Computed values

formula; symmetry; case; method; E_vac − E_CBM [eV]
CaGa2S4; Fddd; (001) surface, ending in half a plane of Ca over S, from the bulk band edges; HSE06; 1.51
tetragonal AgTaO₃(2 0 1); -; top layer a half layer of AgO, then O, from the bulk band edges; r2SCAN; 4.05